Simulation summary

- CsKCd2F6 (P4/mmm): r²SCAN hole effective mass in the ab plane 1.2 m0, hole effective mass along the c axis 0.89 m0